First-principles data

orthorhombic sodium tetrafluoroaluminate (010) with a cubic gallium antimonide (110) overlayer by r²SCAN+rVV10 with HSE06 band edges -> hole barrier from the film into the substrate 5.10 eV, electron barrier from the substrate into the film -3.58 eV
TlH2F10As in P21/c, no. 14 by r²SCAN+rVV10 -> intralayer electron effective mass 0.52 m_0, electron DOS mass m_de 0.96 m_0, 300 K effective density of conduction-band states N_C 2.4e+19 per cm³, spacing of the two lowest CBs 0.00 eV, hole mass 1.8 m_0, in-plane hole effective mass m*_h,∥ 1.2 m_0
MnZrGe in P4/nmm, no. 129 by r²SCAN with spin–orbit coupling -> μ_orb of Zr (spins ∥ c) 0.001 Bohr magnetons
MnGa6 in P21/m by r2SCAN meta-GGA -> electric field gradient (EFG) V_zz at manganese nuclei 2.35 ×10²¹ V/m², Mn-site field-gradient asymmetry parameter 0.62, magnitude of e²qQ/h at the Mn site 18.7 MHz, highest-frequency Mn NQR line 5.27 MHz
Cu2Ba in P6/mmm, no. 191 by r2SCAN meta-GGA -> real part of the dielectric function at 633 nm -4.5, Im(ε) at 633 nm 13
AmCu6O8Cl in Fm-3m, no. 225 by r²SCAN+U -> absorptive part of the interband relative permittivity at 0.5 eV 9.5, absorptive part of the interband relative permittivity at 0.75 eV 5.8, absorptive part of the interband relative permittivity at 1 eV 2.1, absorptive part of the interband relative permittivity at 1.25 eV 0.75, absorptive part of the interband relative permittivity at 1.5 eV 0.67, absorptive part of the interband relative permittivity at 2 eV 3.4
Ni2Si(P2O7)2 in C2/c by r²SCAN+U -> net magnetization 0.00 Bohr magnetons per atom
PrRbO2 in R-3m, no. 166 by r2SCAN meta-GGA -> crystallographic density D_x 5.56 g/cc, signed distance to the hull of all other phases (positive above) -106 meV per atom
AlSb in F-43m, electrons by HSE06 with spin–orbit coupling -> highest power factor normalised by the relaxation time at room temperature with a Seebeck coefficient of magnitude no less than 100 microvolts per K 15 ×10¹⁰ W/(m K² s)
AlInZn2La4 in R-3m, no. 166 by r2SCAN meta-GGA -> orbital-resolved DOS at E_F for La 5d (eV⁻¹ per La atom) 1.41, orbital-resolved DOS at E_F for La 4f (eV⁻¹ per La atom) 0.12, orbital-resolved DOS at E_F for Zn 3d (eV⁻¹ per Zn atom) 0.014, orbital-resolved DOS at E_F for In 5s (eV⁻¹ per In atom) 0.045, orbital-resolved DOS at E_F for In 5p (eV⁻¹ per In atom) 0.48, orbital-resolved DOS at E_F for Al 3p (eV⁻¹ per Al atom) 0.60
ZnGaAsS in R3m, Li on Zn's site, in the growth that favours it most by r²SCAN with HSE06 band edges -> defect formation energy at mid-gap -0.17 eV
La2PbS4 in I-42d, no. 122 by r²SCAN shifted to the HSE06 gap -> n_∞ 2.82, high-frequency dielectric constant 7.94, real part of the complex refractive index at 589 nm 3.06, birefringence in the long-wavelength limit 0.041, optical anisotropy Δn (589 nm) 0.065, Abbe no. 9.5
Sn6Si3C in I-4m2, no. 119 by PET-OMat-S (machine-learned potential) -> compression modulus 54 GPa
K5SiO5H in C2/m, no. 12 by r2SCAN meta-GGA -> O 2p orbital occupancy per atom 5.2, barycentre of the filled part of the O 2p band referenced to the valence band edge E_v -1.50 eV
chalcopyrite ZnGeP2 in I-42d, Zn on Ge's site, in the growth that favours it most by r²SCAN with HSE06 band edges -> formation energy at the VBM for charge state 0 1.68 eV, formation energy at the VBM for charge state -1 1.81 eV, formation energy at the VBM for charge state -2 2.27 eV
substitutional Fe on the Al or Ga site at the AlAs/GaAs(001) heterointerface, incorporated dose: 1.56x10^14 at/cm2 by HSE06 hybrid DFT -> E(solute at interface) − E(solute in bulk GaAs) 0.00 eV, E(solute at interface) − E(solute in bulk AlAs) -0.01 eV, dopant energy in bulk AlAs relative to bulk GaAs 0.01 eV, change in band lineup (AlAs minus GaAs) 0.03 eV